Computed values

HSE03 gives the Ir-Cd-Al compound Ir2CdAl (P4/mmm) (with the lattice vectors of Ir2ZnAl) a lowest zone-center optical phonon frequency (negative if imaginary) of 128.7 cm⁻¹.
r2SCAN+U predicts that InCr(BO3)2 (R-3) (for T = 300 K) has a cutoff frequency for 50% of the phonon heat transport of 82 cm⁻¹ and a cutoff frequency for 90% of the phonon heat transport of 229 cm⁻¹.
r2SCAN+rVV10 predicts that C15H8N2OS (P21) has a C 2p orbital occupancy per atom of 2.7, a carbon 2p band centre (filled states only, valence band top at zero) of -4.89 eV, a H 1s orbital occupancy per atom of 0.7, a hydrogen 1s band centre (filled states only, valence band top at zero) of -5.81 eV, an O 2p orbital occupancy per atom of 4.5 and an oxygen 2p band centre (filled states only, valence band top at zero) of -3.66 eV.
r2SCAN+rVV10 gives TlCuZrTeS2 (Cmcm) a CIE L* of 68, a CIELAB red-green coordinate a* of -2, a b* coordinate in CIELAB colour space of 3 and a CIELAB chroma C* of 3.
PET-OMAD-S+D3(BJ) (machine-learned potential) gives CuF3 (R-3c) (-1.2% biaxial strain in the (10-10) plane) a strain energy per atom of 1.050 meV atom⁻¹ and an average in-plane normal stress (+ tensile, − compressive) of -1.295 GPa.
r2SCAN gives Hf4C2Bi (R-3m) a density of states at the Fermi level of 0.50 per eV per atom.
PBEsol predicts that cesium rubidium manganese oxide (CsRb2MnO4) (I-4) has a formation energy per atom of -1.66 eV per atom.
r2SCAN predicts that Sc4Ge2C (I4/mmm) has an Im ε_inter at ħω = 0.5 eV of 21, an Im ε_inter at ħω = 0.75 eV of 24, an Im ε_inter at ħω = 1 eV of 18, an Im ε_inter at ħω = 1.25 eV of 16, an Im ε_inter at ħω = 1.5 eV of 17 and an Im ε_inter at ħω = 2 eV of 19.